Computed values

| crystal | space group | functional | result |
|---|---|---|---|
| tetragonal Hf<sub>3</sub>Pd<sub>4</sub>Sb<sub>4</sub> | I-42m, No. 121 | r2SCAN + spin-orbit coupling | valence spin splitting 27 meV; valence spin splitting coefficient α 0.22 eV Å; conduction spin splitting 0.00 meV; conduction spin splitting coefficient α 0.25 eV Å |
| rhombohedral SrZrN<sub>2</sub> | R-3m, No. 166 | r2SCAN + spin-orbit coupling | valence spin splitting 0.00 meV; valence spin splitting coefficient α 0.00 eV Å; conduction spin splitting 0.00 meV; conduction spin splitting coefficient α 0.00 eV Å |
| rhombohedral Rb<sub>3</sub>AuSe<sub>2</sub> | R-3c, No. 167 | r2SCAN + spin-orbit coupling | valence spin splitting 0.00 meV; valence spin splitting coefficient α 0.00 eV Å; conduction spin splitting 0.00 meV; conduction spin splitting coefficient α 0.00 eV Å |
| C20H23N3O6S2 | P1 | r2SCAN + spin-orbit coupling | valence spin splitting 0.00 meV; conduction spin splitting 0.00 meV |
| monoclinic YWN<sub>3</sub> | Pm, No. 6 | r2SCAN + spin-orbit coupling | valence spin splitting 5 meV; valence spin splitting coefficient α 0.22 eV Å; conduction spin splitting 8 meV; conduction spin splitting coefficient α 0.34 eV Å |
| orthorhombic RbLuF<sub>4</sub> | Cmcm, No. 63 | r2SCAN + spin-orbit coupling | valence spin splitting 0.00 meV; valence spin splitting coefficient α 0.00 eV Å; conduction spin splitting 0.00 meV; conduction spin splitting coefficient α 0.00 eV Å |
| Ag2Zn2TeO6 | C2/m | r2SCAN + spin-orbit coupling | valence spin splitting 0.00 meV; valence spin splitting coefficient α 0.00 eV Å; conduction spin splitting 0.00 meV; conduction spin splitting coefficient α 0.00 eV Å |
| orthorhombic Fr<sub>2</sub>ZnSe<sub>2</sub> | Ibam, No. 72 | r2SCAN + spin-orbit coupling | valence spin splitting 0.00 meV; valence spin splitting coefficient α 0.00 eV Å; conduction spin splitting 0.00 meV; conduction spin splitting coefficient α 0.00 eV Å |
| trigonal Cs<sub>3</sub>NaAg<sub>2</sub>H<sub>6</sub> | P-3m1, No. 164 | r2SCAN + spin-orbit coupling | valence spin splitting 0.00 meV; valence spin splitting coefficient α 0.00 eV Å; conduction spin splitting 0.00 meV; conduction spin splitting coefficient α 0.00 eV Å |
| orthorhombic BaLa<sub>2</sub>Te<sub>4</sub> | Cmcm, No. 63 | r2SCAN + spin-orbit coupling | valence spin splitting 0.00 meV; valence spin splitting coefficient α 0.00 eV Å; conduction spin splitting 0.00 meV; conduction spin splitting coefficient α 0.00 eV Å |
| triclinic C<sub>10</sub>H<sub>5</sub>ClO<sub>3</sub> | P-1, No. 2 | r2SCAN + spin-orbit coupling | valence spin splitting 0.00 meV; valence spin splitting coefficient α 0.00 eV Å; conduction spin splitting 0.00 meV; conduction spin splitting coefficient α 0.00 eV Å |
| rhombohedral Tl<sub>2</sub>BiInCl<sub>6</sub> | R3, No. 146 | r2SCAN + spin-orbit coupling | valence spin splitting 20 meV; valence spin splitting coefficient α 0.31 eV Å; conduction spin splitting 250 meV; conduction spin splitting coefficient α 1.1 eV Å |
| triclinic C<sub>12</sub>H<sub>16</sub>Cl<sub>4</sub>N<sub>2</sub>O<sub>6</sub>Pt | P-1, No. 2 | r2SCAN + spin-orbit coupling | valence spin splitting 0.00 meV; valence spin splitting coefficient α 0.00 eV Å; conduction spin splitting 0.00 meV; conduction spin splitting coefficient α 0.00 eV Å |
| Li2Al(CO3)(PO4) | P21/m | r2SCAN + spin-orbit coupling | valence spin splitting 0.00 meV; valence spin splitting coefficient α 0.00 eV Å; conduction spin splitting 0.00 meV; conduction spin splitting coefficient α 0.00 eV Å |
| monoclinic LaVO<sub>2</sub>(IO<sub>3</sub>)<sub>4</sub>·H<sub>2</sub>O | P2<sub>1</sub>, No. 4 | r2SCAN + spin-orbit coupling | valence spin splitting 4 meV; conduction spin splitting 4 meV |
| monoclinic C<sub>6</sub>H<sub>16</sub>F<sub>4</sub>N<sub>2</sub>Si | P2<sub>1</sub>, No. 4 | r2SCAN + spin-orbit coupling | valence spin splitting 0.00 meV; conduction spin splitting 0.00 meV |
| cubic spinel ZnGa<sub>2</sub>O<sub>4</sub> | - | r2SCAN + spin-orbit coupling | valence spin splitting 0.00 meV; valence spin splitting coefficient α 0.00 eV Å; conduction spin splitting 0.00 meV; conduction spin splitting coefficient α 0.00 eV Å |
| monoclinic Zn<sub>2</sub>GeSiN<sub>4</sub> | P2<sub>1</sub>, No. 4 | r2SCAN + spin-orbit coupling | valence spin splitting 0.00 meV; conduction spin splitting 0.00 meV |
| C5H9Cl2N3 | P21/c | r2SCAN + spin-orbit coupling | valence spin splitting 0.00 meV; valence spin splitting coefficient α 0.00 eV Å; conduction spin splitting 0.00 meV; conduction spin splitting coefficient α 0.00 eV Å |
| triclinic BaSr<sub>2</sub>Si<sub>3</sub>O<sub>9</sub> | P-1, No. 2 | r2SCAN + spin-orbit coupling | valence spin splitting 0.00 meV; valence spin splitting coefficient α 0.00 eV Å; conduction spin splitting 0.00 meV; conduction spin splitting coefficient α 0.00 eV Å |
| tetragonal SrPbBr<sub>2</sub>F<sub>2</sub> | P4mm, No. 99 | r2SCAN + spin-orbit coupling | valence spin splitting 150 meV; conduction spin splitting 44 meV; conduction spin splitting coefficient α 0.51 eV Å |
| rhombohedral Pt<sub>2</sub>In<sub>14</sub>Ga<sub>3</sub>O<sub>8</sub>F<sub>15</sub> | R-3, No. 148 | r2SCAN + spin-orbit coupling | valence spin splitting 0.00 meV; valence spin splitting coefficient α 0.00 eV Å; conduction spin splitting 0.00 meV; conduction spin splitting coefficient α 0.00 eV Å |
| Na5AtBr4 | C2/m | r2SCAN + spin-orbit coupling | valence spin splitting 0.00 meV; valence spin splitting coefficient α 0.00 eV Å; conduction spin splitting 0.00 meV; conduction spin splitting coefficient α 0.00 eV Å |
| monoclinic BSF | P2<sub>1</sub>/m, No. 11 | r2SCAN + spin-orbit coupling | valence spin splitting 0.00 meV; valence spin splitting coefficient α 0.00 eV Å; conduction spin splitting 0.00 meV; conduction spin splitting coefficient α 0.00 eV Å |